With r²SCAN+D4, we obtain for Hg3F2 in Cmce a unit cell volume (Z = 4) of 380.2 Å³. Calculations on Fe4PtNi5 in C2/m with PBEsol yield a unit-cell volume of 225.3 Å³ and a number of atoms in the cell of 20. With r2SCAN, we obtain for Li6Pt7Al16 in R-3m a conventional cell volume (hexagonal axes, Z = 3) of 1222 Å³. Calculations on ScZrZn in P4/nmm with SevenNet-l3i5 (machine-learned potential) yield a unit cell volume of 124.4 Å³, a number of formula units Z of 2 and a volume per atom of 20.73 Å³. With LDA, we obtain for AlSiTe3 in P-31m a volume of the conventional unit cell of 280.5 Å³ and a number of atoms in the cell of 10. Calculations on Ag2Al2Te3Se in C2 with r²SCAN+rVV10 yield a volume of the conventional unit cell of 459.2 Å³ and a number of formula units Z of 2. With r²SCAN+rVV10, we obtain for Sb(SO4)Cl in P-1 a volume of the conventional unit cell of 222.9 Å³, a number of formula units Z of 2 and a volume per atom of 15.92 Å³. With PBEsol, we obtain for Mg5PbSSe5 in R3 a conventional cell volume (hexagonal axes) of 972.6 Å³ and a number of atoms in the cell of 36. With r²SCAN+rVV10, we obtain for TiV2Mo in Immm a volume of the conventional unit cell (8 atoms) of 116.6 Å³. Calculations on La3GaO in Pm-3m with r2SCAN yield a conventional cell volume of 125.6 Å³, a number of atoms in the cell of 5 and a volume per atom of 25.13 Å³. Calculations on K2SnCl6 in P21/c with r2SCAN yield a conventional cell volume (18 atoms) of 509.9 Å³. With r²SCAN+rVV10, we obtain for Y2Au2Sn in Immm a unit-cell volume of 233.5 Å³ and a number of atoms in the cell of 10. With r2SCAN, we obtain for Ca3Al2S5Se in R3 a cell volume V (hexagonal axes, Z = 3) of 831.2 Å³ and a volume per atom of 25.19 Å³. Calculations on β-brass (ZnCu) with PBE yield a unit cell volume (Z = 1) of 26.15 Å³. Calculations on ordered TiRh2Si0.5Ge0.5 in Cmmm with OFR2 yield a volume of the conventional unit cell of 219.5 Å³ and a number of atoms in the cell of 16. Calculations on Gd2MoO5 in C2/m with r2SCAN yield a unit-cell volume of 1311 Å³ and a number of atoms in the cell of 96.